{"compound": "CrN(100) on top of GaAs(110)", "method": "r2SCAN+rVV10", "work of separation [J/m²]": 0.73, "shortest distance across [Å]": 2.57, "interface dipole [eV]": -0.65}
{"compound": "Ba2NF(10-11) on top of Bi2O2Se(101)", "method": "r2SCAN+rVV10", "work of separation [J/m²]": 1.52, "shortest distance across [Å]": 2.22, "interface dipole [eV]": -2.67}